DFT results

* Tm [R-3m]: r²SCAN worst-axis ρ0λ 69.9 ×10⁻¹⁶ Ω m²
* lanthanum protactinium platinum germanide (LaPaPt2Ge2) [P-3m1, #164]: r²SCAN worst-axis ρ0λ 120 ×10⁻¹⁶ Ω m²
* Rb2YPaSe4 [P2/m]: r²SCAN+rVV10 worst-axis ρ0λ 219 ×10⁻¹⁶ Ω m²
* Ca3GaSn3 [C2/m]: r²SCAN worst-axis ρ0λ 67.3 ×10⁻¹⁶ Ω m²
* intermetallic V6MoRu5 [Cmmm, #65]: r²SCAN worst-axis ρ0λ 9.20 ×10⁻¹⁶ Ω m², transport spin polarization Pt 21 %
* La2Ru3Sn5 [Ibam]: r²SCAN worst-axis ρ0λ 137 ×10⁻¹⁶ Ω m²
* titanium tantalum oxide (Ti15TaO32) [P-4m2, #115]: r²SCAN+U worst-axis ρ0λ 462 ×10⁻¹⁶ Ω m²
* Hf2ZrNi2Pd2As4 [Pm, #6]: r²SCAN worst-axis ρ0λ 235 ×10⁻¹⁶ Ω m²
* intermetallic Co2Ga2Sn [P-3m1, #164]: r²SCAN worst-axis ρ0λ 16.9 ×10⁻¹⁶ Ω m²
* Ca2Ir2In3 [C2/m]: r²SCAN worst-axis ρ0λ 34.7 ×10⁻¹⁶ Ω m²
* Sr2Au3As [Fmmm]: r²SCAN worst-axis ρ0λ 273 ×10⁻¹⁶ Ω m²
* intermetallic TiNbZn [P4/nmm, #129]: r²SCAN worst-axis ρ0λ 20.8 ×10⁻¹⁶ Ω m²
* barium platinum gold antimonide (BaPtAuSb2) [P2_1/m, #11]: r²SCAN+rVV10 worst-axis ρ0λ 41.4 ×10⁻¹⁶ Ω m²
* intermetallic LaNi2Al5 [Immm, #71]: r²SCAN worst-axis ρ0λ 18.8 ×10⁻¹⁶ Ω m²
* intermetallic La3Ni8In [R3m, #160]: r²SCAN worst-axis ρ0λ 40.3 ×10⁻¹⁶ Ω m²
* Y11Ni4Zn9 [Cmmm]: r²SCAN worst-axis ρ0λ 38.3 ×10⁻¹⁶ Ω m²
* intermetallic Ag5Ga4 [Immm, #71]: r²SCAN worst-axis ρ0λ 14.9 ×10⁻¹⁶ Ω m²
* Ba3Cu2P4 [C2/m]: r²SCAN worst-axis ρ0λ 134 ×10⁻¹⁶ Ω m²
* intermetallic La3Ni [P2_1/m, #11]: r²SCAN worst-axis ρ0λ 25.6 ×10⁻¹⁶ Ω m², transport spin polarization Pt 12 %
* Ti5Zn6In [Immm]: r²SCAN worst-axis ρ0λ 66.9 ×10⁻¹⁶ Ω m²
* NbCr2B4 [Immm]: r²SCAN worst-axis ρ0λ 27.9 ×10⁻¹⁶ Ω m²
* intermetallic Sm3Os [Pnma, #62]: r²SCAN worst-axis ρ0λ 36.8 ×10⁻¹⁶ Ω m²
* intermetallic Ti3Nb3Al2 [Pmmm, #47]: r²SCAN worst-axis ρ0λ 28.0 ×10⁻¹⁶ Ω m², transport spin polarization Pt 2 %
* intermetallic V6WRu5 [Cmmm, #65]: r²SCAN worst-axis ρ0λ 9.53 ×10⁻¹⁶ Ω m², transport spin polarization Pt 22 %
* CaMgAuIn [Cmc21]: r²SCAN worst-axis ρ0λ 24.5 ×10⁻¹⁶ Ω m²
* intermetallic BaAu4In3 [P4/mmm, #123]: r²SCAN worst-axis ρ0λ 24.8 ×10⁻¹⁶ Ω m²
* niobium palladium arsenide (NbPd5As) [P4/mmm, #123]: r²SCAN worst-axis ρ0λ 36.1 ×10⁻¹⁶ Ω m², transport spin polarization Pt 12 %
* intermetallic MgAu14Sn [Amm2, #38]: r²SCAN worst-axis ρ0λ 14.7 ×10⁻¹⁶ Ω m²
* intermetallic V5Mn [Cmmm, #65]: r²SCAN worst-axis ρ0λ 19.1 ×10⁻¹⁶ Ω m²
* ordered Hf0.2Ti0.8In [P4/mmm, #123]: r²SCAN worst-axis ρ0λ 57.2 ×10⁻¹⁶ Ω m²
* zirconium iridium phosphide (Zr6IrP2) [P-62m, #189]: r²SCAN worst-axis ρ0λ 21.0 ×10⁻¹⁶ Ω m²
* BaPd5Ge2 [Immm]: r²SCAN worst-axis ρ0λ 22.5 ×10⁻¹⁶ Ω m²